Crystal, Symmetry, Method, Remark, ΔE_f [eV atom⁻¹], lab value
NiAuIn, F-43m, MS2, -, -0.02, -
ScVCo2Sb2, Pmn2_1, r²SCAN, -, -0.52, -
NaPdSb, P6_3/mmc, GGA-PBEsol, -, -0.38, -
NbSeSI2, P-1, r²SCAN+rVV10, doubtful: it includes the strain energy of another functional's geometry, -0.90, -
Hf4BN2, Cmcm, r²SCAN, -, -1.33, -
Cr5B3, I4/mcm, revPBE, -, -0.41, "formation enthalpy -248.9 kJ/mol, or -0.3225 eV/atom (tetragonal, 298 K)"
Ba2PbGeO6, P2_1, vdW-DF2, -, -2.21, -
Ba4BiSb3O10, P1, GGA-PBEsol, -, -2.08, -
CaPt3P, P4mm, r²SCAN, -, -0.97, -
Au7Zn2, P-3m1, r²SCAN, -, -0.09, -
cubic K3ScF6, -, DFT-LDA, -, -3.45, -
CoWO3(SeO4), Pmn2_1, r²SCAN+U+rVV10, -, -1.45, -